HgNp(SO$_{4}$)$_{2}$ in P$\bar{3}$m1, #164 by r2SCAN+rVV10 -> valence-band separation E$_{v1}$ − E$_{v2}$ within the VBM spin channel 0.00 eV
Tm5V2O12 in C2/m by r2SCAN+U -> valence-band separation E$_{v1}$ − E$_{v2}$ within the VBM spin channel 0.68 eV
AgCrZrS$_{4}$ in P2/m, #10 by DFT-r2SCAN -> valence-band separation E$_{v1}$ − E$_{v2}$ within the VBM spin channel 0.08 eV
Na5TcO4F2 in Amm2 by DFT-r2SCAN -> valence-band separation E$_{v1}$ − E$_{v2}$ within the VBM spin channel 0.13 eV
Sr$_{2}$AlVO$_{5}$ in Ima2, #46 by r2SCAN+U -> valence-band separation E$_{v1}$ − E$_{v2}$ within the VBM spin channel 0.02 eV
Ba$_{2}$AcPuO$_{6}$ in P2$_{1}$/c, #14 by DFT-r2SCAN -> valence-band separation E$_{v1}$ − E$_{v2}$ within the VBM spin channel 0.00 eV
Rb$_{3}$Cd$_{2}$PdF$_{9}$ in P$\bar{3}$m1, #164 by DFT-r2SCAN -> valence-band separation E$_{v1}$ − E$_{v2}$ within the VBM spin channel 0.18 eV
La$_{3}$YbO$_{4}$Se$_{3}$ in Amm2, #38 by DFT-r2SCAN -> valence-band separation E$_{v1}$ − E$_{v2}$ within the VBM spin channel 0.00 eV
Sr$_{4}$RuO$_{6}$ in R$\bar{3}$c, #167 by DFT-r2SCAN -> valence-band separation E$_{v1}$ − E$_{v2}$ within the VBM spin channel 0.66 eV